Task: estimate the DFT-r2SCAN result for Fe4GeTe [P-62m, no. 189].
Answer: net spin moment 1.7 μB per atom

Task: estimate the DFT-r2SCAN result for Sc3MgN [Pm, no. 6].
Answer: net spin moment 0.0 μB per atom

Task: estimate the DFT-r2SCAN result for CrCo2Ru [P4/mmm, no. 123].
Answer: net spin moment 0.4 μB per atom

Task: estimate the HSEsol result for SrTa2Si4O14 [Amm2, no. 38].
Answer: net spin moment 0.0 μB per atom

Q: What does DFT-r2SCAN give for Ti5CuZn4 [Pmma]?
A: The net spin moment is 0.0 μB per atom.

Q: What does r2SCAN+U give for aeschynite-type YCrWO6?
A: The net spin moment is 0.0 μB per atom.

Task: estimate the PBE0 result for Td-tungsten ditelluride.
Answer: net spin moment 0.0 μB per atom

Task: estimate the DFT-HSE06 result for Co2RhAl3 [P4/mmm].
Answer: net spin moment 0.2 μB per atom